Computed values

When RbBaRhF6 [#216] is calculated with DFT-HSE06, the computed smallest direct gap is 4.64 eV and the computed band gap including spin-orbit coupling is 4.55 eV.
We ran r²SCAN+rVV10 on a (001)-oriented Cs5P2I surface [#140] and found that its surface ionisation energy is 1.89 eV.